First-principles data

Ba2SiTe2Se2 [P2_1/m, no. 11]
functional: r2SCAN+rVV10
root-mean-square displacement of Ba along one axis at 298 K: 0.125 Å
root-mean-square displacement of Si along one axis at 298 K: 0.110 Å
root-mean-square displacement of Te along one axis at 298 K: 0.131 Å
root-mean-square displacement of Se along one axis at 298 K: 0.119 Å

La4AuAg2Ga [R-3m, no. 166]
functional: SevenNet-l3i5 (machine-learned potential)
lowest zone-centre optic mode frequency (negative when imaginary): 14.48 1/cm

Cu2Co2TeO6 [C2/m]
functional: SOGGA
remark: doubtful: it includes the strain energy of another functional's geometry
E_f: -0.64 eV per atom

Y4InTe2 [Cmcm, no. 63]
functional: r2SCAN+rVV10
principal EFG component V_zz at the In site: -4.36 ×10²¹ V/m²
asymmetry parameter of the electric field gradient at In: 0.78
absolute value of the nuclear quadrupole coupling constant of indium: 81.3 MHz
In NQR frequency ν_NQR (highest line): 12.9 MHz
principal EFG component V_zz at the Te site: -2.99 ×10²¹ V/m²
asymmetry parameter of the electric field gradient at Te: 0.23